[r2SCAN+DMFT at 600 K with a fixed double counting, paramagnetic, with an assumed rate for phonons] CsK2Fe8Te8 in Immm, double counting: fixed, bands: r2scan, kelvin: 600: electrical resistivity at 600 K from dynamical mean-field theory = 1124 μΩ cm, S(600 K) from paramagnetic DMFT = -8 uV/K